Calculated properties

DFT (r2SCAN) predicts that ZnAlGe2As4 [Fmm2] has a unit cell volume of 740.8 Å³, a number of atoms in the cell of 32 and a volume per atom of 23.15 Å³.

r2SCAN+D3(BJ) gives orthorhombic CdPd$_2$Pt$_2$ [Immm] a unit cell volume (10 atoms) of 155.2 Å³.

DFT (PBEsol) gives trigonal CaBa$_2$Se$_3$ [P$\bar{3}$m1] a unit cell volume (6 atoms) of 189.8 Å³ and a volume per atom of 31.63 Å³.

SevenNet-l3i5 (machine-learned potential) gives rhombohedral MoCrCSi [R3m] a unit cell volume (hexagonal axes) of 144.2 Å³, a number of atoms in the cell of 12 and a volume per atom of 12.02 Å³.